Simulation summary

According to DFT (r2SCAN), cubic PdTi2S4 in No. 227 has a total magnetic moment of 0.00 μB/formula unit.